r2SCAN+U gives Zn2FeWO6 (No. 1) a net magnetic moment of 0.00 μB/formula unit. DFT-r2SCAN gives Cr2Rh4Ga7 (No. 166) a total magnetic moment of 0.00 μB per formula unit. r2SCAN-L predicts that Mn2CoFe3 (No. 164) (remark: another spin order may be lower) has a net moment of 11.20 μB/formula unit. r2SCAN+rVV10 gives Np2SnCl8 (No. 12) a net moment m per formula unit of 8.00 μ_B. DFT-HSE06 gives K2Na2Tc2O3(PO4)2 (R32) a net moment m per formula unit of 0.00 μ_B. r2SCAN+rVV10 predicts that SrSn3Te4 (No. 166) has a net moment per formula unit of 0.00 μB. DFT-r2SCAN predicts that CoPdPt (No. 156) (remark: the magnetic order is undecided) has a total magnetic moment of 0.00 μB per formula unit. r2SCAN+U gives RbCr2F6 (No. 14) (remark: the magnetic order is undecided) a net moment per formula unit of 7.00 μB. DFT-r2SCAN predicts that BaGaBi2 (Cmcm) has a net moment per formula unit of 0.00 μB. r2SCAN+rVV10 predicts that Ge2SiP4 (No. 164) has a magnetic moment of 0.00 μB per formula unit. DFT-r2SCAN gives ScSbO3 (No. 62) a net moment per formula unit of 0.00 μB. DFT (LDA) gives Heusler FeCo2In a total magnetic moment per formula unit of 5.20 μB. vdW-DF-cx gives Ru3Ga (No. 225) (remark: another spin order may be lower) a total magnetic moment of 1.31 μB/formula unit. DFT-r2SCAN gives Pr2O2Te (praseodymium oxytelluride) (No. 139) (remark: 4f moments left out) a magnetic moment of 0.00 μB/formula unit. DFT-r2SCAN gives Tc4CoGe3 (No. 123) (remark: the magnetic order is undecided) a net magnetic moment of 0.00 μB per formula unit. WC gives CaMn2O4 (C2/c) a magnetic moment of 0.00 μB per formula unit. r2SCAN+rVV10 gives Bi2Te3-type diindium tritelluride a total magnetic moment of 0.00 μB per formula unit. MGGAC gives ScFeO3 (P4mm) a net moment of 0.00 μB/formula unit. r2SCAN+rVV10 gives CsAgUSe3 (No. 63) a magnetic moment of 2.00 μB/formula unit. DFT-r2SCAN gives Zr4CoAg (P4/mmm) (remark: the magnetic order is undecided) a magnetic moment of 0.00 μB per formula unit. r2SCAN+rVV10 gives Co2Pd5Ni5 (No. 12) a net moment of 9.58 μB/formula unit. DFT-r2SCAN gives LiV2Se4 (No. 12) a total spin moment of 3.02 μB per formula unit. r2SCAN+rVV10 gives Li2MgH4 (Cmmm) a magnetic moment per formula unit of 0.00 μB. r2SCAN+U predicts that Sr7V2O11 (No. 139) (remark: the magnetic order is undecided) has a net moment of 0.00 μB/formula unit.